Computed values

Fe7Si4O16 (P21/c, No. 14); PBEsol+DMFT at 600 K, paramagnetic (remark: probably too wide); gap of the paramagnet by DMFT 4.15 eV
V2SiO4 (Imma, No. 74), double counting: following, bands: r2scan, kelvin: 600; r2SCAN+DMFT at 600 K, paramagnetic; gap of the paramagnet by DMFT 3.0 eV; paramagnet's largest lasting local moment along one axis by DMFT 2.93 μB; largest instantaneous local moment along one axis by DMFT 2.99 μB